Formula & Symmetry & System & Theory & Remark & Result \\
\hline
O3SrTi & No. 167 & antisite Ti on the Sr sublattice & HSE06 hybrid DFT & further charges may be stable; By its imaginary polar vibration the perfect crystal would distort at 0 K, and these numbers are for the undistorted form & (2+/+) defect level above the top of the valence band 2.60 eV; (2+/+) defect level below the bottom of the conduction band 0.80 eV \\
BaLa2O4 & Fd-3m & V on La's site & HSE06 hybrid DFT & further charges may be stable & (2+/+) defect level above the top of the valence band 2.35 eV; (2+/+) defect level below the bottom of the conduction band 2.48 eV; (+/0) defect level above the top of the valence band 3.24 eV; (+/0) defect level below the bottom of the conduction band 1.60 eV; (0/−) defect level above the top of the valence band 3.96 eV; (0/−) defect level below the bottom of the conduction band 0.88 eV \\
Ag2BeS4Sn & No. 82 & Co-for-Sn substitution & r2SCAN with HSE06 band edges & - & (+/0) defect level above the top of the valence band 0.38 eV; (+/0) defect level below the bottom of the conduction band 1.70 eV; (0/−) defect level above the top of the valence band 0.80 eV; (0/−) defect level below the bottom of the conduction band 1.27 eV; (−/2−) defect level above the top of the valence band 1.59 eV; (−/2−) defect level below the bottom of the conduction band 0.48 eV \\
La4O12Zr3 & No. 1 & La vacancy defect, at (0.1, 0.27, 0.57), Wyckoff 1a & HSE06 hybrid DFT & further charges may be stable & (0/−) defect level above the top of the valence band 1.72 eV; (0/−) defect level below the bottom of the conduction band 3.76 eV; (−/3−) defect level above the top of the valence band 2.04 eV; (−/3−) defect level below the bottom of the conduction band 3.43 eV \\
AgInTe4Zn2 & No. 121 & antisite Zn on the In sublattice & HSE06 hybrid DFT & - & (0/−) defect level above the top of the valence band 0.05 eV; (0/−) defect level below the bottom of the conduction band 1.48 eV \\
HfO4Zr & No. 7 & Sr-for-Hf substitution paired with a F-for-O substitution, atomically ordered alloy & HSE06 hybrid DFT & the host may rearrange around F_O–Sr_Hf(+2); the host may rearrange around F_O–Sr_Hf(+1) & (2+/+) defect level above the top of the valence band 0.56 eV; (2+/+) defect level below the bottom of the conduction band 5.02 eV \\
corundum-type Mg4Ta2O9 & P-3c1 & interstitial H & DD-RSH-CAM & - & (+/−) defect level above the top of the valence band 5.33 eV; (+/−) defect level below the bottom of the conduction band 2.54 eV \\
As8HfO18 & No. 15 & N-for-O substitution, Wyckoff site 8f, x = 0.05, y = 0.46, z = 0.15 & r2SCAN with HSE06 band edges & - & (+/0) defect level above the top of the valence band 1.22 eV; (+/0) defect level below the bottom of the conduction band 3.92 eV; (0/−) defect level above the top of the valence band 1.66 eV; (0/−) defect level below the bottom of the conduction band 3.48 eV \\
zincblende InSb & No. 216 & native In interstitial & HSE06 hybrid DFT & - & (+/0) defect level above the top of the valence band 0.36 eV; (+/0) defect level below the bottom of the conduction band 0.00 eV \\
low-temperature Ag7PS6 argyrodite & - & Br-for-S substitution, at (0.97, 0.97, 0.97), Wyckoff 4a & r2SCAN with HSE06 band edges & - & (+/−) defect level above the top of the valence band 1.83 eV; (+/−) defect level below the bottom of the conduction band 0.13 eV \\
ferroelectric orthorhombic HfO2 & - & oxygen–hafnium divacancy & PBE0 & - & (2−/3−) defect level above the top of the valence band 5.52 eV \\
Ag2GaInO4 & No. 164 & Sn-for-In substitution & HSE06 hybrid DFT & - & (+/0) defect level above the top of the valence band 1.70 eV; (+/0) defect level below the bottom of the conduction band 0.05 eV \\
CdSe & P63mc & interstitial H & r2SCAN+rVV10 with HSE06 band edges & further charges may be stable & (+/−) defect level above the top of the valence band 1.53 eV; (+/−) defect level below the bottom of the conduction band 0.02 eV \\
chalcopyrite AgGaSe2 & I-42d & F on Se's site & HSE06 hybrid DFT & further charges may be stable & (+/−) defect level above the top of the valence band 1.34 eV; (+/−) defect level below the bottom of the conduction band 0.06 eV \\
BiMg3N & No. 221 & Bi vacancy defect & HSE06 hybrid DFT & - & (3+/2+) defect level above the top of the valence band 0.01 eV; (3+/2+) defect level below the bottom of the conduction band 1.26 eV; (2+/+) defect level above the top of the valence band 0.37 eV; (2+/+) defect level below the bottom of the conduction band 0.89 eV; (+/0) defect level above the top of the valence band 1.26 eV; (+/0) defect level below the bottom of the conduction band 0.00 eV \\
Ga2PSb & No. 122 & Si-for-Ga substitution & HSE06 hybrid DFT & - & (+/0) defect level above the top of the valence band 1.58 eV; (+/0) defect level below the bottom of the conduction band 0.01 eV \\
Ga2GeSe & No. 122 & Si-for-Ga substitution & HSE06 hybrid DFT & - & (+/0) defect level above the top of the valence band 1.20 eV; (+/0) defect level below the bottom of the conduction band 0.00 eV \\
GeMgN2 & No. 122 & antisite Ge on the Mg sublattice & DD-RSH-CAM & further charges may be stable & (2+/0) defect level above the top of the valence band 3.90 eV; (2+/0) defect level below the bottom of the conduction band 0.71 eV \\
Li2Mg2(SO4)3 & Pbcn & interstitial O & HSE06 hybrid DFT & - & (+/0) defect level above the top of the valence band 1.74 eV; (+/0) defect level below the bottom of the conduction band 6.03 eV; (0/−) defect level above the top of the valence band 4.07 eV; (0/−) defect level below the bottom of the conduction band 3.70 eV; (−/2−) defect level above the top of the valence band 4.15 eV; (−/2−) defect level below the bottom of the conduction band 3.62 eV \\
BaP2Si2 & No. 105 & Si vacancy defect, at (0.17, 0.5, 0.61) on a 4e lattice site & r2SCAN with HSE06 band edges & further charges may be stable & (2+/+) defect level above the top of the valence band 0.13 eV; (2+/+) defect level below the bottom of the conduction band 1.21 eV; (+/0) defect level above the top of the valence band 0.46 eV; (+/0) defect level below the bottom of the conduction band 0.88 eV; (0/2−) defect level above the top of the valence band 1.18 eV; (0/2−) defect level below the bottom of the conduction band 0.16 eV \\
zircon-type O4PSc & - & Mg-for-Sc substitution & r2SCAN with HSE06 band edges & further charges may be stable & (0/−) defect level above the top of the valence band 1.01 eV; (0/−) defect level below the bottom of the conduction band 5.68 eV \\
chalcopyrite As2MgSn & No. 122 & O-for-As substitution & HSE06 hybrid DFT & - & (+/0) defect level above the top of the valence band 0.32 eV; (+/0) defect level below the bottom of the conduction band 0.98 eV; (0/−) defect level above the top of the valence band 0.86 eV; (0/−) defect level below the bottom of the conduction band 0.44 eV \\
monoclinic Ba2MgO7Si2 & - & K-for-Ba substitution & HSE06 hybrid DFT & further charges may be stable & (0/−) defect level above the top of the valence band 0.65 eV; (0/−) defect level below the bottom of the conduction band 5.60 eV \\
CaCN2 & R-3m & interstitial Cu & HSE06 hybrid DFT & further charges may be stable & (+/−) defect level above the top of the valence band 3.64 eV; (+/−) defect level below the bottom of the conduction band 1.17 eV \\